First-principles data

monoclinic PaY2Cs2Se6 (C2/m, monoclinic) (for T = 300 K) was studied in r²SCAN+rVV10, where its lattice thermal conductivity along the a axis equals 1.8 W/m·K, its lattice thermal conductivity κ_l in the b direction equals 1.7 W/m·K and its lattice thermal conductivity κ_l in the c direction equals 1.0 W/m·K.
Y5CS4 (I4/mmm) was studied in DFT (r2SCAN), where its resistivity–mean free path product along the worst axis equals 36.4 ×10⁻¹⁶ Ω m².
tetragonal W2NbSi6 (I4/mmm, tetragonal) was studied in DFT (r2SCAN), where its electronic DOS in a window of about ±0.2 eV centered on the Fermi energy equals 0.202 states/eV per atom.
Within DFT (r2SCAN), orthorhombic Ga3LaO6 (Pbcn, orthorhombic) is found to have a computed VBM–CBM gap of 3.41 eV.